Q: What does r2SCAN give for Na2S2O6 [#162]?
A: The electron effective mass m* is 0.76 m0.

Q: What does r2SCAN+U give for cubic Mn-I boracite (Mn3B7O13I)?
A: The electron effective mass m* is 13.00 m0.

Task: estimate the r2SCAN result for InGaHfF6 [#5].
Answer: electron effective mass m* 1.60 m0

Q: What does r2SCAN+rVV10 give for CaYAgTe3 [#11]?
A: The electron effective mass m* is 0.37 m0.

Q: What does r2SCAN+rVV10 give for Nd(HSeO3)(SeO3)·2H2O [#19]?
A: The electron effective mass m* is 3.40 m0.

Q: What does r2SCAN+rVV10 give for C16H26Cl2N2O16 [#2]?
A: The electron effective mass m* is 13.00 m0.

Task: estimate the r2SCAN+U result for K3Mg2NiF9 [#164].
Answer: electron effective mass m* 27.00 m0

Q: What does r2SCAN give for Li2SiSeS2 [#36]?
A: The electron effective mass m* is 0.68 m0.

Task: estimate the PBEsol result for LiAg2TaSe4 [#111].
Answer: electron effective mass m* 1.03 m0

Task: estimate the r2SCAN+D3(BJ) result for C20H16Br2 [#2].
Answer: electron effective mass m* 1.54 m0

Q: What does r2SCAN+rVV10 give for La3BiTe6 [#36]?
A: The electron effective mass m* is 0.56 m0.

Task: estimate the r2SCAN+rVV10 result for Cs3LaNd2Se6 [#12].
Answer: electron effective mass m* 0.52 m0

Task: estimate the r2SCAN+rVV10, without spin-orbit coupling, over all directions result for YAlTe3 [#40].
Answer: electron effective mass m* 0.50 m0

Task: estimate the r2SCAN+U result for Sr3Sn2MoO9 [#12].
Answer: electron effective mass m* 2.40 m0

Q: What does r2SCAN give for PX-phase PbTiO3?
A: The electron effective mass m* is 1.20 m0.

Q: What does r2SCAN+U give for NaMgTiCl6 [C2/c]?
A: The electron effective mass m* is 9.30 m0.

Task: estimate the PBEsol result for MgCdZnTe2Se [C2].
Answer: electron effective mass m* 0.10 m0

Q: What does r2SCAN give for Ca2AlVO6 [#14]?
A: The electron effective mass m* is 1.80 m0.

Q: What does r2SCAN give for Al3InSnO8 [#8]?
A: The electron effective mass m* is 0.35 m0.

Q: What does r2SCAN give for Na4TlRh3O8 [#166]?
A: The electron effective mass m* is 1.40 m0.

Q: What does r2SCAN+rVV10 give for C4H8Cl3NO [Cc]?
A: The electron effective mass m* is 6.20 m0.

Task: estimate the HSE06 result for Cs3VO4 [#44].
Answer: electron effective mass m* 0.62 m0

Task: estimate the PBEsol result for Sc2GeS4 [#12] (remark: doubtful).
Answer: electron effective mass m* 0.76 m0

Task: estimate the TASK result for SrZnO2 [#166].
Answer: electron effective mass m* 0.66 m0